First-principles data

With r²SCAN+rVV10, we obtain for monoclinic C18H17N3S2 (P21) an electron effective mass of 9.70 m_0.